monoclinic K2Cd2IrO6 (space group C2/m); r2SCAN; largest spin moment within a sphere 1.11 μB
cubic K2NaCrCl6 (space group Fm-3m); r²SCAN+U+rVV10; largest spin moment within a sphere 2.72 μB
CH5MnO4P (space group Pnma); r²SCAN+rVV10; largest spin moment within a sphere 4.18 μB; best other order less best altermagnet 0.0 meV per magnetic atom
tetragonal Ba2MnPt4Sb3 (space group P-4m2); r2SCAN; largest spin moment within a sphere 4.21 μB
orthorhombic Nb2Mn4Si5 (space group Ibam); r2SCAN; largest spin moment within a sphere 2.62 μB; best other order less best altermagnet -122 meV per magnetic atom
trigonal SrGeRuO6 (space group P-31c); r2SCAN; largest spin moment within a sphere 0.96 μB
orthorhombic Y12Co5Ag (space group Immm); r2SCAN; largest spin moment within a sphere 1.51 μB
monoclinic BiCuIrO6 (space group Pc); r²SCAN+U; largest spin moment within a sphere 0.74 μB; best other order less best altermagnet -11 meV per magnetic atom
TiV2S4 (space group C2/m); r2SCAN; largest spin moment within a sphere 1.92 μB
Sr2Ir3O8 (space group C2/m); r2SCAN; largest spin moment within a sphere 0.40 μB